ilmenite-type SnCaO3
functional: r²SCAN
Ca-projected ⟨ω_ph⟩: 231 cm⁻¹
Sn-projected ⟨ω_ph⟩: 210 cm⁻¹
O-projected ⟨ω_ph⟩: 430 cm⁻¹

Sc2SeS2 (space group Immm, orthorhombic)
functional: r²SCAN
Sc-projected ⟨ω_ph⟩: 205 cm⁻¹
Se-projected ⟨ω_ph⟩: 128 cm⁻¹
S-projected ⟨ω_ph⟩: 245 cm⁻¹